| Compound | Space group | Method | Result |
|---|---|---|---|
| CaMnO2 | R-3m | r2SCAN+U | mean atomic volume 12.3 A^3/atom |
| Mg7InGa5 | Imm2 | r²SCAN | real part of the relative permittivity at 633 nm -32; Im(ε) at 633 nm 19 |
| Pd2GaBi | Pmmn | r²SCAN | average Bader volume of Pd 19.0 Å³; average Bader volume of Ga 14.1 Å³; average Bader volume of Bi 25.0 Å³ |
| V4IrAu | P4/mmm, No. 123 | r²SCAN | E_f -0.16 eV atom⁻¹ |